DFT results

lutetium nickel phosphide (LuNiP) in #187, wavelength: 633, thickness: 10 by PBE, for the best-conducting or the mean polarisation -> energy of the lowest plasmon for the best-conducting or the mean polarisation 16.65 eV
TaBeB in P-6m2, wavelength: 633, thickness: 10 by PBEsol, for the best-conducting or the mean polarisation -> energy of the lowest plasmon for the best-conducting or the mean polarisation 22.18 eV
Mg-Cu-Al compound Mg₂CuAl₃ in #194 by r2SCAN, for the best-conducting or the mean polarisation -> energy of the lowest plasmon for the best-conducting or the mean polarisation 14.65 eV
Sr-Ga compound SrGa₃ in #63, wavelength: 633, thickness: 10 by r2SCAN+rVV10, for the best-conducting or the mean polarisation -> energy of the lowest plasmon for the best-conducting or the mean polarisation 12.69 eV